DFT results

fcc Cu by PBEsol => unit cell volume (4 atoms) 45.43 Å³
Hf₃Ti₆CN₂ [C2/m] by PBEsol => unit cell volume 352.6 Å³, number of atoms in the cell 24
Cu₂TiAs₂ [P-3m1] by r2SCAN => unit-cell volume 79.75 Å³, number of atoms in the cell 5
CaRuPF [P4/nmm] by r2SCAN => unit-cell volume (Z = 2) 126.4 Å³
CaYRh4Sn2 [P-6m2] by PET-OMat-S (machine-learned potential) => volume of the unit cell 161.4 Å³, number of atoms in the cell 8
Sc₂Ta₂W₃Re₂ [I4mm] by r2SCAN+rVV10 => volume of the conventional unit cell 302.4 Å³, number of atoms in the cell 18
SnS2 [Fd-3m] by PBEsol => unit-cell volume 1110 Å³, number of formula units Z 16
Ge3SSeTe [P3m1] by LDA => conventional cell volume 132.1 Å³, number of formula units Z 1
W2N3 [Cm] by r2SCAN => cell volume (20 atoms) 217.4 Å³
Ir₄Ge₃ [C2/m] by r2SCAN => unit cell volume (112 atoms) 1733 Å³
β-HfMo₂O₈ [C2/c] by r2SCAN+rVV10 => conventional cell volume 559.2 Å³, number of atoms in the cell 44
PbCuSbTe₃ [P2₁/m] by SG4 => unit cell volume (Z = 2) 341.9 Å³, volume per atom 28.49 Å³
Al₂NAs [P3m1] by LDA => unit cell volume (Z = 1) 62.05 Å³, volume per atom 15.51 Å³
L12 NbCo₃ [Pm-3m] by MS1 => cell volume V 46.38 Å³, number of atoms in the cell 4
In2Al2As3Bi [Pmm2] by r2SCAN => unit-cell volume 221.5 Å³, number of atoms in the cell 8, volume per atom 27.68 Å³
Ca₄BiTe₂Br [I4/mmm] by PET-OMat-S+D3(BJ) (machine-learned potential) => volume of the unit cell (16 atoms) 496.6 Å³
C₄H₈N₁₀O₆ [P-1] by r2SCAN+rVV10 => cell volume V 530.9 Å³, number of atoms in the cell 56
CoFe₅O₈ [C2/m] by HSE06 => unit cell volume 295.7 Å³, number of atoms in the cell 28
Ba₂PtSi [R3m] by r2SCAN => unit cell volume (hexagonal axes) 447.4 Å³, number of formula units Z 3
ordered CdS₀.₂₅Se₀.₂₅Te₀.₅ [Pmm2] by Stillinger-Weber (force field) => unit cell volume (8 atoms) 239.4 Å³
Na4AgF5 [Immm] by r2SCAN => volume of the conventional unit cell (20 atoms) 255.6 Å³
W₂SeTe₃ [C2/m] by rev-vdW-DF2 => cell volume 584.6 Å³, number of formula units Z 4
TiTa₂WS₈ [P2/m] by r2SCAN+D3(BJ)-ATM => volume of the unit cell 229.5 Å³, number of atoms in the cell 12, volume per atom 19.12 Å³
SnPbSi₂O₈ [Imm2] by MACE-MPA-0 (machine-learned potential) => unit cell volume 260.7 Å³, number of formula units Z 2
Zr₂Rh₁₂Si₇ [P-3] by r2SCAN => cell volume 301.6 Å³, number of formula units Z 1
quaternary Heusler TiFeCoAl by r2SCAN+rVV10 => cell volume V 189.9 Å³, number of formula units Z 4, volume per atom 11.87 Å³
FeAl [Imma] by r2SCAN => conventional cell volume 203.8 Å³, number of formula units Z 8
NaCaSb [F-43m] by LDA => unit cell volume (Z = 4) 371.6 Å³, volume per atom 30.97 Å³
MgGdCu₅ [Pnma] by PBE+U => cell volume (Z = 4) 441.8 Å³
Cs₂S₂ [Immm] by r2SCAN+rVV10 => unit-cell volume (8 atoms) 331.7 Å³
MgNi₂O₄ [Imma] by r2SCAN+U => unit cell volume 278.0 Å³, number of formula units Z 4
In₃AlN₂Sb₂ [Amm2] by PET-OMat-S (machine-learned potential) => cell volume 742.4 Å³, number of formula units Z 4